crystal; space group; theory; color coordinate L*; CIE a*; CIE b*; CIELAB chroma
intermetallic TaRhIrGa; I-4m2; r²SCAN; 77; 0.00; -2; 2
intermetallic Rh2Zn2Ga; P4/mbm; r²SCAN; 75; 1; 4; 4